* Zn₄SrBa (Immm): PET-OMat-S (machine-learned potential) frequency of the lowest Γ-point optical mode (negative values denote imaginary frequencies) 36.53 cm^-1
* YAuZn3 (P21/m): DFT (r2SCAN) orbital-resolved DOS at E_F for Y 4d (eV⁻¹ per Y atom) 0.80, orbital-resolved DOS at E_F for Au 5d (eV⁻¹ per Au atom) 0.065, orbital-resolved DOS at E_F for Zn 3d (eV⁻¹ per Zn atom) 0.008
* C12H14I2N2 (P21/c): r²SCAN+rVV10 electron effective mass m* 8.60 mₑ
* MgPbF₆ (R-3): DFT (r2SCAN) rms vibrational amplitude of lead along a single axis at T = 298 K 0.090 angstrom, rms vibrational amplitude of magnesium along a single axis at T = 298 K 0.097 angstrom, rms vibrational amplitude of fluorine along a single axis at T = 298 K 0.125 angstrom
* TiZnCu₂Te₄ (P3₁), temperature: 900, bands: hse06, carriers: holes, doping: 19: strained cells' levels (r²SCAN, without spin-orbit coupling) deformation potential constant for holes 1.2 eV
* AlCu₂Mg₆ (Immm): DFT (r2SCAN) real relative permittivity (n² − k²) at 633 nm -30, imaginary part of the relative permittivity at 633 nm 17
* Ir(001) deposited on anatase-type TiO₂(101): r²SCAN+rVV10 interfacial spacing d 1.55 angstrom
* SrAlO₄B (Pccn): DFT (r2SCAN) Sr-projected ⟨ω_ph⟩ 129 cm^-1, Al-projected ⟨ω_ph⟩ 476 cm^-1, B-projected ⟨ω_ph⟩ 918 cm^-1, O-projected ⟨ω_ph⟩ 492 cm^-1
* trimolybdenum phosphide (Mo₃P) (C2), As incorporated on the P sublattice, on 1 of 8 sublattice sites: PET-MAD-S 1.6 (machine-learned potential) substitution energy E_sub 1.30 eV
* MgYLa₃ (C2/m): DFT (r2SCAN) B_0 29 GPa
* AlIn₂ScO₆ (R3): DFT (r2SCAN) band center of the strongest IR absorption 417 cm^-1, I_IR of the strongest band 2283 km/mol, total infrared intensity 8647 km/mol, highest polar longitudinal optical phonon frequency 706 cm^-1
* GeSiO₄ (Cc): DFT (PBEsol) static dielectric constant ε_0 4.7
* BeO(10-10) grown on CdSiAs₂(110): r²SCAN+rVV10 with HSE06 band edges ΔE_v (BeO relative to CdSiAs₂) -3.97 eV, ΔE_c (BeO relative to CdSiAs₂) 4.17 eV
* PtIr₂Rh (P4mm): DFT (r2SCAN) intraband plasma frequency 7.71 eV, v_F,rms 5.72 ×10⁵ m/s, ρλ 4.98 ×10⁻¹⁶ Ω m², smallest principal plasma frequency 6.70 eV, largest principal value of ω_p 8.17 eV, ρλ along the most favorable axis 4.38 ×10⁻¹⁶ Ω m²
* SnGe₄C (I-4m2): hybrid DFT (HSE06) (remark: without LO-TO splitting) top zone-centre optical mode 516 cm^-1
* Cu₃RhLa₂As₄ (P-4m2): DFT (r2SCAN) orbital-resolved DOS at E_F for La 5d (eV⁻¹ per La atom) 0.49, orbital-resolved DOS at E_F for La 4f (eV⁻¹ per La atom) 0.14, orbital-resolved DOS at E_F for Rh 4d (eV⁻¹ per Rh atom) 1.05, orbital-resolved DOS at E_F for Cu 3d (eV⁻¹ per Cu atom) 0.16, orbital-resolved DOS at E_F for As 4s (eV⁻¹ per As atom) 0.036, orbital-resolved DOS at E_F for As 4p (eV⁻¹ per As atom) 0.43
* La2HfN2Se2 (I4/mmm): DFT (r2SCAN) Froehlich coupling parameter of the electron polaron 1.45, binding energy of the electron polaron 58 meV, polaron-renormalized electron effective mass 0.52 mₑ, Fröhlich polaron coupling constant for holes 1.44, E_b (hole polaron) 59 meV, polaron effective mass m_p* (holes) 0.59 mₑ
* NaGe₃P₃ (Pmc2₁): r²SCAN+SOC undoped electrical conductivity over relaxation time at 900 K 0.0014 ×10¹⁸ per Ω m s
* Ga₃ZrLa (Cmcm): DFT (r2SCAN) unsigned quadrupole coupling constant (QCC) of Zr 24.5 MHz, frequency of the uppermost Zr NQR line 7.33 MHz
* ScNi2Al5 (Immm): DFT (r2SCAN) V_zz at the Sc nucleus 4.45 ×10²¹ V/m², η of the EFG at Sc 0.21, unsigned quadrupole coupling constant (QCC) of Sc 23.7 MHz, frequency of the uppermost Sc NQR line 5.05 MHz, V_zz at the Ni nucleus 1.03 ×10²¹ V/m², η of the EFG at Ni 0.30
* RhNi₆Fe (P-6m2): DFT (r2SCAN) DOS(E_F) 0.93 per eV per atom
* Pb₃SrS₄ (Cmmm): r²SCAN shifted to the HSE06 gap+SOC static index of refraction (electronic only) 3.47, electronic part of the relative permittivity (ε_el) 12.0, real refractive index (589 nm) 3.83, long-wavelength Δn 0.041, optical anisotropy Δn (589 nm) 0.117, direct absorption edge (α = 1 μm⁻¹) 0.74 eV
* Sc2WO6 (P321): DFT (r2SCAN) maximum phonon frequency 850 cm^-1, arithmetic mean of the phonon frequencies 381 cm^-1, θ_D (from mean phonon frequency) 730 K, largest frequency gap in the phonon band structure 41 cm^-1, zero-point energy 70.8 meV atom⁻¹, heat capacity per unit mass at constant volume and 298 K 0.452 J g⁻¹ K⁻¹
* TcTl₂Br₂Cl₄ (I4/mmm): r²SCAN+SOC chlorine orbital moment m_orb for S ∥ c 0.004 μB, Cl orbital moment for magnetization along the a axis 0.002 μB